First-principles data

Q: What does DFT (r2SCAN) give for SrSn4 in Cmcm, no. 63?
A: The mean Bader charge (Sr) is 1.34 e and the mean Bader charge (Sn) is -0.33 e.

Task: estimate the DFT (r2SCAN) result for NaBiGeO4 in Pnma, no. 62.
Answer: mean Bader charge (Na) 0.88 e, mean Bader charge (Bi) 2.01 e, mean Bader charge (Ge) 2.38 e and mean Bader charge (O) -1.32 e

Q: What does r2SCAN+U give for iron chromite in Cmcm, no. 63?
A: The mean Bader charge (Fe) is 1.50 e, the mean Bader charge (Cr) is 1.84 e and the mean Bader charge (O) is -1.30 e.

Task: estimate the r2SCAN+U result for SrFeTi(PO4)3 in R3c, no. 161.
Answer: mean Bader charge (Sr) 1.73 e, mean Bader charge (Fe) 2.09 e, mean Bader charge (Ti) 2.51 e, mean Bader charge (P) 3.90 e and mean Bader charge (O) -1.50 e

Task: estimate the DFT (r2SCAN) result for Ca2LaCo4Ga2 in C2/m, no. 12.
Answer: mean Bader charge (Ca) 1.29 e, mean Bader charge (La) 1.31 e, mean Bader charge (Co) -0.69 e and mean Bader charge (Ga) -0.56 e

Q: What does r2SCAN+U give for Zn2TaMoO6 in P2_1/m, no. 11?
A: The mean Bader charge (Zn) is 1.35 e, the mean Bader charge (Ta) is 3.01 e, the mean Bader charge (Mo) is 2.01 e and the mean Bader charge (O) is -1.29 e.

Task: estimate the r2SCAN+rVV10 result for NaLiWS4 in Cmcm, no. 63.
Answer: mean Bader charge (Na) 0.87 e, mean Bader charge (Li) 0.89 e, mean Bader charge (W) 1.87 e and mean Bader charge (S) -0.91 e

Q: What does r2SCAN+U give for Ba3NiOs2O9 in P-3m1?
A: The mean Bader charge (Ba) is 1.60 e, the mean Bader charge (Ni) is 1.41 e, the mean Bader charge (Os) is 2.27 e and the mean Bader charge (O) is -1.19 e.

Q: What does DFT (r2SCAN) give for Ba3PdAu in Amm2, no. 38?
A: The mean Bader charge (Ba) is 1.05 e, the mean Bader charge (Pd) is -1.64 e and the mean Bader charge (Au) is -1.52 e.

Task: estimate the DFT (r2SCAN) result for MgIn4Sn5 in P4/mmm, no. 123.
Answer: mean Bader charge (Mg) 1.46 e, mean Bader charge (In) 0.05 e and mean Bader charge (Sn) -0.33 e

Q: What does DFT (r2SCAN) give for Zr3NbC2N2 in R-3m, no. 166?
A: The mean Bader charge (Zr) is 2.01 e, the mean Bader charge (Nb) is 1.82 e, the mean Bader charge (C) is -1.99 e and the mean Bader charge (N) is -1.94 e.

Task: estimate the DFT (r2SCAN) result for Co(IO3)2 in P21.
Answer: mean Bader charge (Co) 1.48 e, mean Bader charge (I) 2.70 e and mean Bader charge (O) -1.15 e

Q: What does DFT (r2SCAN) give for Mg5Ni9P7 in P-6, no. 174?
A: The mean Bader charge (Mg) is 1.67 e, the mean Bader charge (Ni) is -0.08 e and the mean Bader charge (P) is -1.09 e.

Q: What does DFT (r2SCAN) give for BaSrCuGeSi2 in Fmmm, no. 69?
A: The mean Bader charge (Ba) is 1.21 e, the mean Bader charge (Sr) is 1.40 e, the mean Bader charge (Cu) is -0.42 e, the mean Bader charge (Ge) is -0.92 e and the mean Bader charge (Si) is -0.63 e.

Task: estimate the DFT (r2SCAN) result for CaRhGa6 in P4/mmm, no. 123.
Answer: mean Bader charge (Ca) 1.39 e, mean Bader charge (Rh) -1.05 e and mean Bader charge (Ga) -0.06 e

Q: What does DFT (r2SCAN) give for Li3PrSb2 in P-3m1, no. 164?
A: The mean Bader charge (Li) is 0.86 e, the mean Bader charge (Pr) is 1.61 e and the mean Bader charge (Sb) is -2.10 e.